Simulation summary

## 2D heterostructure tin monosulfide/platinum disulfide
r2SCAN+rVV10 with HSE06 band edges results
remark: this method failed a lab check: barrier for holes
hole barrier from the lower sheet into the upper: -1.42 eV